Simulation summary

Crystal, Symmetry, Functional, Result
tetragonal TiFe3N, "P4/mmm, no. 123", DFT (PBE), unit cell volume 56.05 Å³; number of atoms in the cell 5; volume per atom 11.21 Å³
hexagonal NaMo3Se3, "P63/m, no. 176", DFT (PBE), unit cell volume (14 atoms) 304.5 Å³; volume per atom 21.75 Å³
pseudobrookite Sc2TiO5, -, HSE06 hybrid DFT, unit cell volume (Z = 4) 397.1 Å³
rhombohedral Cr2VWMn4, "R-3m, no. 166", DFT (PBEsol), "unit cell volume (hexagonal axes, 24 atoms) 276.7 Å³"
CaLaRu6B4, Pmmm, r2SCAN meta-GGA, unit cell volume (Z = 1) 160.0 Å³
orthorhombic Mg3ZnS4, "Pmn21, no. 31", r²SCAN+rVV10, unit cell volume 346.4 Å³; number of formula units Z 2